Formula & Space group & Method & Result \\
\hline
Sr-Cu-Zn compound SrCuZn3 & Cmcm & r2SCAN & resistivity times mean free path along worst axis 17.5 ×10⁻¹⁶ Ω m² \\
CaCo2Zn & R3m & r2SCAN & resistivity times mean free path along worst axis 43.7 ×10⁻¹⁶ Ω m²; spin polarisation of current 51 % \\